First-principles data

cubic germanium telluride (space group Fm-3m), neutral Te-site vacancy, Te-rich / r2SCAN+rVV10 (remark: Another defect let the crystal relax to a form that is 11 meV per atom lower, so the crystal is unstable at 0 K, and these numbers are for the undistorted form) / unrelaxed formation energy: 2.59 eV / change of net moment: 0.0 μB
V3InC2 (space group P63/mmc) / r2SCAN / volume: 11.8 Å³ per atom
KNaLaCl5 (space group C2/c) / r2SCAN+rVV10 / electron density of states mass: 33 m_e / effective density of conduction states at 300 K: 4.8e+21 per cm³ / distance to the next conduction band: 0.00 eV / hole mass: 4.2 m_e / hole density of states mass: 6.1 m_e / effective density of valence states at 300 K: 3.7e+20 per cm³
C12H12CoN8O2 (space group P21/c) / r2SCAN+rVV10 / mean electron mass: 13.00 electron masses
Sm2Mn3Sb4S12 (space group C2/m) / optB88-vdW / energy of formation: -0.88 eV per atom
LaNb2Ir2 (space group I4/mmm) / r2SCAN / states at Fermi level with spin-orbit coupling: 0.61 per eV per atom / cohesive energy with spin-orbit coupling: 6.50 eV/atom
Sc3AgAl2 (space group P4/mmm) / r2SCAN / nearest neighbours (Sc–Al): 2.93 Å / nearest neighbours (Sc–Ag): 2.95 Å
C13H15NO6 (space group P21) / r2SCAN+rVV10 / nearest neighbours (H–O): 0.97 Å / nearest neighbours (C–H): 1.08 Å / nearest neighbours (C–O): 1.21 Å / nearest neighbours (O–N): 1.22 Å / nearest neighbours (C–C): 1.39 Å
NiV2Te2O10 (space group P-1) / r2SCAN+U / mean phonon frequency (Ni): 204 cm-1 / mean phonon frequency (V): 362 cm-1 / mean phonon frequency (Te): 179 cm-1 / mean phonon frequency (O): 445 cm-1
Rh2TiGa (space group I4/mmm) / r2SCAN / field gradient Vzz (Rh): 2.53 ×10²¹ V/m² / field gradient's asymmetry (Rh): 0.00 / field gradient Vzz (Ti): -0.56 ×10²¹ V/m² / field gradient's asymmetry (Ti): 0.00 / quadrupole coupling size (Ti): 3.36 MHz / highest NQR line (Ti): 0.719 MHz
Cu4GaGe (space group Imma) / r2SCAN / interband ε2 (0.5 eV): 83 / interband ε2 (0.75 eV): 65 / interband ε2 (1 eV): 63 / interband ε2 (1.25 eV): 46 / interband ε2 (1.5 eV): 34 / interband ε2 (2 eV): 16
Na2PbNpS4 (space group P2/m) / r2SCAN / electrons per atom (filled shells, Pb 6s): 1.9 / band centre from the valence band top (filled shells, Pb 6s): -6.53 eV / electrons per atom (filled shells, Pb 6p): 1.5 / electrons per atom (filled shells, Np 6d): 2.3 / electrons per atom (filled shells, Np 5f): 3.9 / band centre from the valence band top (filled shells, Np 5f): -1.08 eV